Task: estimate the r²SCAN+U result for FrNiCoF6 in Imma.
Answer: total moment μ_tot 2.00 μB per formula unit

Q: What does HSE06 give for Cd3MnS2Se2 in R-3m (remark: another spin order may be lower)?
A: The net magnetic moment is 5.00 μB/formula unit.

Q: What does r2SCAN give for VAu3 in Pm-3m (remark: other calculations of this phase find no net moment)?
A: The net magnetic moment is 3.58 μB per formula unit.

Q: What does vdW-DF-C09 give for Fe3In2 in R-3m?
A: The magnetic moment is 5.85 μB/formula unit.

Q: What does r²SCAN+U give for La2NiO5 in Cccm?
A: The total magnetic moment per formula unit is 1.00 μB.

Q: What does r2SCAN give for Na4CaCd12In12 in I-43m?
A: The total magnetic moment is 0.00 μB/formula unit.

Q: What does LDA give for Co2Ni in P-3m1?
A: The magnetic moment per formula unit is 3.84 μB.

Task: estimate the PBEsol result for tantalum(II) oxide in Pm-3m.
Answer: net magnetic moment 0.00 μB per formula unit

Task: estimate the r2SCAN result for ZrMn2Co2P2 in Pnnm (remark: the magnetic order is undecided).
Answer: magnetic moment 8.01 μB per formula unit

Q: What does r²SCAN+rVV10 give for LiHgGaGeP4 in I-4?
A: The magnetic moment is 0.00 μB/formula unit.

Task: estimate the PBEsol result for Fe2IrCo in Cmmm (remark: another spin order may be lower).
Answer: total magnetic moment per formula unit 7.43 μB

Q: What does r²SCAN+rVV10 give for cubic hafnium molybdate in P213?
A: The net moment per formula unit is 0.00 μB.

Q: What does PBE give for Ba2HfMnO6 in P4/mmm (remark: not the ground state)?
A: The net moment per formula unit is 3.0 μB.

Task: estimate the r2SCAN result for CrPd3As2 in Ibam (remark: another spin order may be lower).
Answer: total magnetic moment per formula unit 2.28 Bohr magnetons

Q: What does r²SCAN+rVV10 give for LiCd2InS4 in Cm?
A: The magnetic moment is 0.00 μB/formula unit.

Task: estimate the r²SCAN+rVV10 result for Rb2KInCl6 in Fm-3m.
Answer: total magnetic moment per formula unit 0.00 μB

Q: What does LDA give for corundum V2O3 in R-3c (remark: other calculations of this phase find no net moment)?
A: The magnetic moment per formula unit is 2.08 μB.

Q: What does r²SCAN+rVV10 give for Rb3SbTe4 in P1?
A: The magnetic moment is 0.00 μB/formula unit.

Task: estimate the r²SCAN+U+rVV10 result for Na2Mn(SO4)2 in C2/c.
Answer: total moment μ_tot 0.00 μB per formula unit

Q: What does r²SCAN+rVV10 give for In2SeS in P3m1?
A: The net magnetic moment is 0.00 μB per formula unit.

Q: What does r2SCAN give for Li2Pt5Al in Immm?
A: The magnetic moment is 0.00 μB per formula unit.

Task: estimate the PBE result for cubic Laves phase ThMg2.
Answer: magnetic moment 0.00 μB/formula unit

Q: What does r²SCAN+rVV10 give for Mg2InNbN4 in I-42m?
A: The total spin moment is 0.00 μB per formula unit.

Task: estimate the r2SCAN result for BaHfAl in Pmmn (remark: the magnetic order is undecided).
Answer: total spin moment 0.05 μB per formula unit

Q: What does PBE give for Ac2Ru in I4/mcm?
A: The magnetic moment per formula unit is 0.00 μB.

Task: estimate the PBE result for Na2TiCl4 in Pbam.
Answer: net magnetic moment 2.00 μB/formula unit

Q: What does r²SCAN+rVV10 give for Sb2Po2Te in C2/m?
A: The net magnetic moment is 0.00 μB/formula unit.

Task: estimate the HSE06+D3 result for chalcopyrite copper indium selenide in I-42d.
Answer: magnetic moment 0.00 μB/formula unit

Task: estimate the r²SCAN+rVV10 result for ZnGaAl2 in R3m.
Answer: magnetic moment per formula unit 0.00 μB

Q: What does r2SCAN give for La36NbW5O72 in P-1 (remark: the magnetic order is undecided)?
A: The magnetic moment is 0.87 μB per formula unit.

Task: estimate the r2SCAN result for NH4GdP4O12 in C2/c.
Answer: net magnetic moment 7.00 μB per formula unit

Task: estimate the r2SCAN result for LiRhCdSn in F-43m.
Answer: total magnetic moment per formula unit 0.00 μB